First-principles data

r²SCAN+rVV10 gives Ba2SiTe4 [P21/m] a tellurium 5p band centre (filled states only, valence band top at zero) of -1.86 eV.